β-(Al0.25Ga0.75)2O3–β-AlIn0.25Ga0.75O3 heterointerface on β-AlGaO3(001) / a dielectric-dependent hybrid+SOC / Ec(β-AlIn0.25Ga0.75O3) - Ec(β-(Al0.25Ga0.75)2O3) 0.070 eV / calculated Eg(β-(Al0.25Ga0.75)2O3) 5.659 eV / calculated Eg(β-AlIn0.25Ga0.75O3) 5.842 eV
K2FeCr2O8·2H2O (#2) / r2SCAN+U / calculated energy gap 1.2 eV